We ran r2SCAN on Zr3RhS (Cmcm) and found that its elastic modulus c44 is 64.7 GPa, its elastic modulus c55 is 64.6 GPa and its elastic modulus c66 is 76.6 GPa.
When Y3Ag (#123) is calculated with r2SCAN, the elastic modulus c11 is 91.0 GPa, the elastic modulus c12 is 24.5 GPa, the elastic modulus c13 is 33.6 GPa, the elastic modulus c33 is 79.0 GPa, the elastic modulus c44 is 36.6 GPa and the elastic modulus c66 is 25.4 GPa.
We ran r2SCAN on SrNiCu2Ga4 (#166) and found that its elastic modulus c11 is 161 GPa, its elastic modulus c12 is 68.3 GPa, its elastic modulus c13 is 38.9 GPa, its elastic modulus c33 is 115 GPa, its elastic modulus c44 is 38.3 GPa and its elastic modulus c14 is -23.9 GPa.
We ran r2SCAN on GaCr5Se8 (#216) and found that its elastic modulus c11 is 109 GPa, its elastic modulus c12 is 59.0 GPa and its elastic modulus c44 is 37.6 GPa.
When Y12Co5In (#71) is calculated with r2SCAN, the elastic modulus c44 is 34.9 GPa, the elastic modulus c55 is 31.5 GPa and the elastic modulus c66 is 30.7 GPa.
When Ni3TeO6 (R3) is calculated with r2SCAN+U and HSE06, the elastic modulus c15 is 0.4 GPa.
We ran r2SCAN on Rb2PaF7 (#15) and found that its elastic modulus c11 is 57.5 GPa, its elastic modulus c12 is 25.1 GPa, its elastic modulus c13 is 32.3 GPa, its elastic modulus c22 is 63.0 GPa, its elastic modulus c23 is 23.3 GPa and its elastic modulus c33 is 71.3 GPa.
When monoclinic Rb2KYF6 is calculated with r2SCAN, the elastic modulus c44 is 13.2 GPa, the elastic modulus c55 is 10.9 GPa, the elastic modulus c66 is 16.6 GPa, the elastic modulus c15 is 0.5 GPa, the elastic modulus c25 is -2.2 GPa and the elastic modulus c35 is 3.5 GPa.